First-principles data

- tetragonal Y₄AsS₃ (I4/mmm, tetragonal): r2SCAN meta-GGA total magnetic moment 0.00 μB/formula unit
- orthorhombic manganese metagermanate (Pbca, orthorhombic): revPBE+D3 (remark: D3 may have made this false; in its own antiferromagnetic order) net magnetic moment 0.00 μB per formula unit